First-principles data

Q: What does derived from a search for surface states (r²SCAN) give for tetragonal ordered In0.5Ga0.5N in No. 122 (remark: may differ on a face or cut of like energy)?
A: The bulk bandgap retention at the surface with a semilocal functional is 87 %.